Simulation summary

Q: What does r2SCAN+D3(BJ) give for AuAsS2 [Cm]?
A: The cell volume V (Z = 2) is 180.8 Å³ and the volume per atom is 22.59 Å³.

Task: estimate the DFT-PBEsol result for Fe₂OS [R3̄m, rhombohedral] (remark: not the ground state).
Answer: cell volume V (hexagonal axes) 136.8 Å³ and number of formula units Z 3